Crystal & Space group & Functional & Result \\
\hline
Au₄Ga₃Sn & Pmm2 & r²SCAN & E_hull 78 meV/atom; crystal binding energy relative to isolated atoms 3.30 eV per atom; DOS at the Fermi level 0.28 per eV per atom; bare linear specific-heat coefficient γb 5.28 mJ/(mol K²); volumetric mass density 12.19 g/cm³; formation energy E_f calculated with spin–orbit coupling (SOC) -0.126 eV per atom \\
Sc₄Ga₅Al & P4/m & r²SCAN & E_hull 2 meV/atom; crystal binding energy relative to isolated atoms 4.05 eV per atom; DOS at the Fermi level 0.48 per eV per atom; bare linear specific-heat coefficient γb 11.4 mJ/(mol K²); volumetric mass density 4.98 g/cm³ \\
GdPt₄In & F4̄3m & r²SCAN & E_hull 9 meV/atom; crystal binding energy relative to isolated atoms 5.72 eV per atom; DOS at the Fermi level 0.55 per eV per atom; bare linear specific-heat coefficient γb 7.80 mJ/(mol K²); volumetric mass density 15.89 g/cm³; formation energy E_f calculated with spin–orbit coupling (SOC) -0.839 eV per atom \\
HfTi₂Ni₂Pd₂As₄ & Pm & r²SCAN & E_hull 44 meV/atom; crystal binding energy relative to isolated atoms 4.81 eV per atom; DOS at the Fermi level 0.16 per eV per atom; bare linear specific-heat coefficient γb 4.2 mJ/(mol K²); volumetric mass density 8.44 g/cm³; formation energy E_f calculated with spin–orbit coupling (SOC) -0.747 eV per atom \\
LaMn₂C₃ & Cmcm & r²SCAN & E_hull 130 meV/atom; crystal binding energy relative to isolated atoms 5.63 eV per atom; DOS at the Fermi level 0.25 per eV per atom; bare linear specific-heat coefficient γb 3.48 mJ/(mol K²); volumetric mass density 6.04 g/cm³ \\
LiSmCu₂P₂ & P3̄m1 & r²SCAN & E_hull 0.0 meV/atom; DOS at the Fermi level 0.06 per eV per atom; bare linear specific-heat coefficient γb 0.90 mJ/(mol K²); volumetric mass density 6.24 g/cm³ \\
Ca₂PdPt₃Sn₄ & P4̄m2 & r²SCAN & E_hull 36 meV/atom; crystal binding energy relative to isolated atoms 4.62 eV per atom; DOS at the Fermi level 0.41 per eV per atom; bare linear specific-heat coefficient γb 9.7 mJ/(mol K²); volumetric mass density 9.27 g/cm³; formation energy E_f calculated with spin–orbit coupling (SOC) -0.765 eV per atom \\
Ca2CuAuAs2 & P-6m2 & r²SCAN & E_hull 27 meV/atom; crystal binding energy relative to isolated atoms 3.81 eV per atom; DOS at the Fermi level 0.02 per eV per atom; bare linear specific-heat coefficient γb 0.30 mJ/(mol K²); volumetric mass density 6.39 g/cm³; formation energy E_f calculated with spin–orbit coupling (SOC) -0.949 eV per atom \\
Ba₂RhPt & Amm2 & r²SCAN & E_hull 51 meV/atom; crystal binding energy relative to isolated atoms 4.31 eV per atom; DOS at the Fermi level 0.50 per eV per atom; bare linear specific-heat coefficient γb 4.72 mJ/(mol K²); volumetric mass density 7.67 g/cm³; formation energy E_f calculated with spin–orbit coupling (SOC) -0.492 eV per atom \\
TaAgAl₂ & P4/mmm & r²SCAN & E_hull 107 meV/atom; crystal binding energy relative to isolated atoms 4.66 eV per atom; DOS at the Fermi level 0.25 per eV per atom; bare linear specific-heat coefficient γb 2.36 mJ/(mol K²); volumetric mass density 8.69 g/cm³; formation energy E_f calculated with spin–orbit coupling (SOC) -0.163 eV per atom \\
YMg₄Ag & P6̄2m & r²SCAN & E_hull 0.0 meV/atom; crystal binding energy relative to isolated atoms 2.47 eV per atom; DOS at the Fermi level 0.63 per eV per atom; bare linear specific-heat coefficient γb 8.88 mJ/(mol K²); volumetric mass density 3.57 g/cm³ \\
Nb2V4W5 & P-1 & r²SCAN & E_hull 57 meV/atom; crystal binding energy relative to isolated atoms 6.52 eV per atom; DOS at the Fermi level 0.87 per eV per atom; bare linear specific-heat coefficient γb 22.7 mJ/(mol K²); volumetric mass density 12.9 g/cm³; formation energy E_f calculated with spin–orbit coupling (SOC) -0.022 eV per atom \\
Ca₂Pd₂Sn₃ & C2/m & r²SCAN & E_hull 71 meV/atom; crystal binding energy relative to isolated atoms 3.85 eV per atom; DOS at the Fermi level 0.41 per eV per atom; bare linear specific-heat coefficient γb 6.86 mJ/(mol K²); volumetric mass density 6.65 g/cm³; formation energy E_f calculated with spin–orbit coupling (SOC) -0.679 eV per atom \\
CaCuBN & P4/nmm & r²SCAN & E_hull 79 meV/atom; crystal binding energy relative to isolated atoms 5.02 eV per atom; DOS at the Fermi level 0.23 per eV per atom; bare linear specific-heat coefficient γb 2.20 mJ/(mol K²); volumetric mass density 4.37 g/cm³ \\
Rh2BiSb & P-6m2 & r²SCAN & E_hull 21 meV/atom; crystal binding energy relative to isolated atoms 4.27 eV per atom; DOS at the Fermi level 0.52 per eV per atom; bare linear specific-heat coefficient γb 4.84 mJ/(mol K²); volumetric mass density 11.09 g/cm³; formation energy E_f calculated with spin–orbit coupling (SOC) -0.305 eV per atom \\
La2CuZn4Ga3 & P-4m2 & r²SCAN & E_hull 32 meV/atom; crystal binding energy relative to isolated atoms 3.11 eV per atom; DOS at the Fermi level 0.39 per eV per atom; bare linear specific-heat coefficient γb 9.2 mJ/(mol K²); volumetric mass density 7.04 g/cm³ \\
SrRh₂SiAs & I4mm & r²SCAN & E_hull 50 meV/atom; crystal binding energy relative to isolated atoms 4.99 eV per atom; DOS at the Fermi level 0.53 per eV per atom; bare linear specific-heat coefficient γb 6.25 mJ/(mol K²); volumetric mass density 7.12 g/cm³ \\
Cr3NiN & P21/m & r²SCAN & E_hull 159 meV/atom; crystal binding energy relative to isolated atoms 4.17 eV per atom; DOS at the Fermi level 0.56 per eV per atom; bare linear specific-heat coefficient γb 6.65 mJ/(mol K²); volumetric mass density 6.80 g/cm³ \\
ScCo₂GeC & Cmcm & r²SCAN & E_hull 20 meV/atom; crystal binding energy relative to isolated atoms 5.39 eV per atom; DOS at the Fermi level 0.32 per eV per atom; bare linear specific-heat coefficient γb 3.80 mJ/(mol K²); volumetric mass density 6.59 g/cm³ \\
Ti₂NbC₃ & Pnma & r²SCAN & E_hull 0.0 meV/atom; crystal binding energy relative to isolated atoms 7.34 eV per atom; DOS at the Fermi level 0.25 per eV per atom; bare linear specific-heat coefficient γb 3.54 mJ/(mol K²); volumetric mass density 5.90 g/cm³ \\
Zr5Co4Ni & P4/mmm & r²SCAN & E_hull 32 meV/atom; crystal binding energy relative to isolated atoms 5.51 eV per atom; DOS at the Fermi level 0.73 per eV per atom; bare linear specific-heat coefficient γb 17.2 mJ/(mol K²); volumetric mass density 7.56 g/cm³ \\
Sc₆Pd₅Ga & Cmmm & r²SCAN & E_hull 6 meV/atom; crystal binding energy relative to isolated atoms 4.82 eV per atom; DOS at the Fermi level 0.63 per eV per atom; bare linear specific-heat coefficient γb 17.8 mJ/(mol K²); volumetric mass density 6.68 g/cm³ \\
Ti₂RhGa₂ & P4/mbm & r²SCAN & E_hull 78 meV/atom; crystal binding energy relative to isolated atoms 4.72 eV per atom; DOS at the Fermi level 0.69 per eV per atom; bare linear specific-heat coefficient γb 8.15 mJ/(mol K²); volumetric mass density 7.30 g/cm³ \\
CaMg₄Ag & Pmma & r²SCAN & E_hull 18 meV/atom; crystal binding energy relative to isolated atoms 2.10 eV per atom; DOS at the Fermi level 0.44 per eV per atom; bare linear specific-heat coefficient γb 6.18 mJ/(mol K²); volumetric mass density 2.77 g/cm³ \\
Sc7Ga3N2 & Cmmm & r²SCAN & E_hull 53 meV/atom; crystal binding energy relative to isolated atoms 4.99 eV per atom; DOS at the Fermi level 0.41 per eV per atom; bare linear specific-heat coefficient γb 11.6 mJ/(mol K²); volumetric mass density 4.44 g/cm³ \\
CaMn3N3 & P21/m & r²SCAN & E_hull 0.0 meV/atom; crystal binding energy relative to isolated atoms 4.51 eV per atom; DOS at the Fermi level 0.25 per eV per atom; bare linear specific-heat coefficient γb 4.20 mJ/(mol K²); volumetric mass density 5.06 g/cm³ \\
LaTeS & P4/nmm & r2SCAN+rVV10 & E_hull 64 meV/atom; crystal binding energy relative to isolated atoms 5.17 eV per atom; DOS at the Fermi level 0.22 per eV per atom; bare linear specific-heat coefficient γb 1.59 mJ/(mol K²); volumetric mass density 6.12 g/cm³; formation energy E_f calculated with spin–orbit coupling (SOC) -1.900 eV per atom \\
SrCu₃P₂ & C2/m & r²SCAN & E_hull 0.0 meV/atom; crystal binding energy relative to isolated atoms 3.93 eV per atom; DOS at the Fermi level 0.20 per eV per atom; bare linear specific-heat coefficient γb 2.88 mJ/(mol K²); volumetric mass density 5.86 g/cm³ \\
HfTi₂Te & Pnma & r²SCAN & E_hull 40 meV/atom; crystal binding energy relative to isolated atoms 4.91 eV per atom; DOS at the Fermi level 0.80 per eV per atom; bare linear specific-heat coefficient γb 7.56 mJ/(mol K²); volumetric mass density 8.49 g/cm³; formation energy E_f calculated with spin–orbit coupling (SOC) -0.402 eV per atom \\
La₄SnCBi & Cmcm & r²SCAN & E_hull 46 meV/atom; crystal binding energy relative to isolated atoms 4.89 eV per atom; DOS at the Fermi level 0.51 per eV per atom; bare linear specific-heat coefficient γb 8.47 mJ/(mol K²); volumetric mass density 6.68 g/cm³; formation energy E_f calculated with spin–orbit coupling (SOC) -0.761 eV per atom \\
Ca3Au3Ga & C2/m & r²SCAN & E_hull 42 meV/atom; crystal binding energy relative to isolated atoms 3.54 eV per atom; DOS at the Fermi level 0.54 per eV per atom; bare linear specific-heat coefficient γb 8.96 mJ/(mol K²); volumetric mass density 7.74 g/cm³; formation energy E_f calculated with spin–orbit coupling (SOC) -0.791 eV per atom \\
Y₂Pt₃InGa₄ & P4̄m2 & r²SCAN & E_hull 54 meV/atom; crystal binding energy relative to isolated atoms 4.81 eV per atom; DOS at the Fermi level 0.45 per eV per atom; bare linear specific-heat coefficient γb 10.7 mJ/(mol K²); volumetric mass density 10.06 g/cm³; formation energy E_f calculated with spin–orbit coupling (SOC) -0.900 eV per atom \\